{"formula": "Na2AsPS4", "sg": "P1", "case": "-1% uniaxial strain along [001]", "xc": "r²SCAN", "lowest zone-centre optic mode frequency (negative when imaginary) [cm^-1]": 62.72, "mean electronic dielectric constant ε_∞": 4.883, "n_avg (long-wavelength limit, mean over directions)": 2.210}
{"formula": "monoclinic BiSb3S4Te2", "sg": "Cm, #8", "case": "+2% uniaxial strain along [010]", "xc": "rVV10", "lowest zone-centre optic mode frequency (negative when imaginary) [cm^-1]": -42.54}
{"formula": "rhombohedral BeCuP", "sg": "R-3m, #166", "xc": "PET-OMAD-S (machine-learned potential)", "lowest zone-centre optic mode frequency (negative when imaginary) [cm^-1]": 43.92, "mean phonon thermal conductivity κ_ph at a temperature of 300 K [W/(m K)]": 3.396, "κ_L (⊥ c, 300 K) [W/(m K)]": 3.711, "κ_L along the c axis at room temperature [W/(m K)]": 2.767, "average lattice thermal conductivity of the isotopically pure crystal at room temperature [W/(m K)]": 3.408}
{"formula": "2H-tin disulfide", "sg": "P-3m1, #164", "case": "-1.6% biaxial strain in the (10-10) plane", "xc": "BEEF-vdW", "lowest zone-centre optic mode frequency (negative when imaginary) [cm^-1]": 186.2}
{"formula": "VAu", "sg": "P4/nmm", "xc": "GGA-PBEsol", "lowest zone-centre optic mode frequency (negative when imaginary) [cm^-1]": 99.12}
{"formula": "hexagonal NiNbP2", "sg": "P6_3/mmc, #194", "xc": "GGA-PBEsol", "lowest zone-centre optic mode frequency (negative when imaginary) [cm^-1]": 130.3, "phonon-induced electrical resistivity parallel to the basal plane at room temperature [μΩ·cm]": 21.34, "300 K lattice-scattering resistivity along c [μΩ·cm]": 9.554, "electron-phonon coupling constant λ": 0.299, "electron MFP at room temperature [nm]": 9.627}
{"formula": "Ca2HfOS3", "sg": "Immm", "xc": "GGA-PBEsol", "lowest zone-centre optic mode frequency (negative when imaginary) [cm^-1]": -152.6, "mean electronic dielectric constant ε_∞": 6.483, "n_avg (long-wavelength limit, mean over directions)": 2.546}
{"formula": "cubic ZrFe2Sn", "sg": "Fm-3m, #225", "xc": "GGA-PBEsol", "lowest zone-centre optic mode frequency (negative when imaginary) [cm^-1]": 205.6}
{"formula": "trigonal Zn8Se5Te3", "sg": "P3m1, #156", "xc": "PET-OMAD-S (machine-learned potential)", "lowest zone-centre optic mode frequency (negative when imaginary) [cm^-1]": 22.12, "mean phonon thermal conductivity κ_ph at a temperature of 300 K [W/(m K)]": 8.351, "κ_L (⊥ c, 300 K) [W/(m K)]": 9.246, "κ_L along the c axis at room temperature [W/(m K)]": 6.563, "average lattice thermal conductivity of the isotopically pure crystal at room temperature [W/(m K)]": 8.654}
{"formula": "hexagonal Ca2AgCuAs2", "sg": "P-6m2, #187", "case": "on the lattice of Sr2AgCuAs2", "xc": "r²SCAN", "lowest zone-centre optic mode frequency (negative when imaginary) [cm^-1]": 45.44}
{"formula": "monoclinic Na2TlInBr4", "sg": "P2/m, #10", "xc": "MACE-MPA-0 (machine-learned potential)", "lowest zone-centre optic mode frequency (negative when imaginary) [cm^-1]": 27.43}
{"formula": "trigonal Ni2In3", "sg": "P-3m1, #164", "case": "+1.6% uniaxial strain along [11-20]", "xc": "r²SCAN", "lowest zone-centre optic mode frequency (negative when imaginary) [cm^-1]": 108.3}
{"formula": "cubic ZrAuCu4", "sg": "F-43m, #216", "case": "-0.8% biaxial strain in the (111) plane", "xc": "PET-MAD-S 1.6 (machine-learned potential)", "lowest zone-centre optic mode frequency (negative when imaginary) [cm^-1]": 102.0}
{"formula": "trigonal TlCdRhI6", "sg": "P312, #149", "xc": "GGA-PBEsol", "lowest zone-centre optic mode frequency (negative when imaginary) [cm^-1]": 10.38}
{"formula": "LiIrNiGa", "sg": "F-43m", "xc": "GGA-PBEsol", "lowest zone-centre optic mode frequency (negative when imaginary) [cm^-1]": 176.2}
{"formula": "rhombohedral MgHg2ZnS4", "sg": "R3m, #160", "xc": "HSE", "lowest zone-centre optic mode frequency (negative when imaginary) [cm^-1]": 24.85}
{"formula": "trigonal BaMnWO6", "sg": "P312, #149", "case": "+2% uniaxial strain along [11-20]", "xc": "GGA-PBEsol", "lowest zone-centre optic mode frequency (negative when imaginary) [cm^-1]": 64.63}
{"formula": "hexagonal RbYS2", "sg": "P6_3/mmc, #194", "xc": "PET-OMat-S (machine-learned potential)", "lowest zone-centre optic mode frequency (negative when imaginary) [cm^-1]": 43.59}
{"formula": "Y2Co2RhPb", "sg": "C2/m", "xc": "GGA-PBEsol", "lowest zone-centre optic mode frequency (negative when imaginary) [cm^-1]": -32.64}
{"formula": "SrAu2GaSn", "sg": "I-4m2", "xc": "PET-MAD-S 1.6 (machine-learned potential)", "lowest zone-centre optic mode frequency (negative when imaginary) [cm^-1]": 39.04}
{"formula": "CaYCu4", "sg": "F-43m", "xc": "GGA-PBEsol", "lowest zone-centre optic mode frequency (negative when imaginary) [cm^-1]": 100.9}
{"formula": "orthorhombic MgCdInBi", "sg": "Pmmm, #47", "case": "-0.8% uniaxial strain along [001]", "xc": "vdW-DF-C09", "lowest zone-centre optic mode frequency (negative when imaginary) [cm^-1]": 17.12}
{"formula": "orthorhombic Sr2Ru4Ge2AsP", "sg": "Amm2, #38", "case": "+2% biaxial strain in the (100) plane, other dimensions held", "xc": "GGA-PBEsol", "lowest zone-centre optic mode frequency (negative when imaginary) [cm^-1]": 103.0}
{"formula": "Ni2TaAl3", "sg": "Cmmm", "xc": "HSE", "lowest zone-centre optic mode frequency (negative when imaginary) [cm^-1]": 103.2}
{"formula": "monoclinic TiSnSe4", "sg": "C2/m, #12", "case": "-1.2% biaxial strain in the (100) plane", "xc": "r²SCAN+D3(BJ)", "lowest zone-centre optic mode frequency (negative when imaginary) [cm^-1]": -28.60}
{"formula": "monoclinic K2Te5", "sg": "C2/m, #12", "xc": "PET-OMAD-S (machine-learned potential)", "lowest zone-centre optic mode frequency (negative when imaginary) [cm^-1]": 51.96}
{"formula": "tetragonal Ga3Al4Sb7", "sg": "I-4m2, #119", "xc": "PET-MAD-S 1.6+D3(BJ) (machine-learned potential)", "lowest zone-centre optic mode frequency (negative when imaginary) [cm^-1]": 35.41, "mean phonon thermal conductivity κ_ph at a temperature of 300 K [W/(m K)]": 30.65, "κ_L (⊥ c, 300 K) [W/(m K)]": 34.66, "average lattice thermal conductivity of the isotopically pure crystal at room temperature [W/(m K)]": 31.16}
{"formula": "trigonal SrRu2O6", "sg": "P-31m, #162", "xc": "optB88-vdW", "remark": "doubtful: the differences between the cells may be largely numerical noise or rounding", "lowest zone-centre optic mode frequency (negative when imaginary) [cm^-1]": 94.28}
{"formula": "tetragonal Ta3In", "sg": "P4/mmm, #123", "xc": "PET-MAD-S 1.6 (machine-learned potential)", "lowest zone-centre optic mode frequency (negative when imaginary) [cm^-1]": 109.3}
{"formula": "MnAlF5", "sg": "Immm", "case": "+1.6% biaxial strain in the (100) plane", "xc": "HSE", "lowest zone-centre optic mode frequency (negative when imaginary) [cm^-1]": 81.96}
{"formula": "Cs2NaGaH6", "sg": "Fm-3m", "case": "on the lattice of Cs2NaInH6", "xc": "DFT-LDA", "lowest zone-centre optic mode frequency (negative when imaginary) [cm^-1]": 73.36, "n_e − n_o": 0.000}
{"formula": "cubic ScCu4Cd", "sg": "F-43m, #216", "xc": "GGA-PBEsol", "lowest zone-centre optic mode frequency (negative when imaginary) [cm^-1]": 112.0}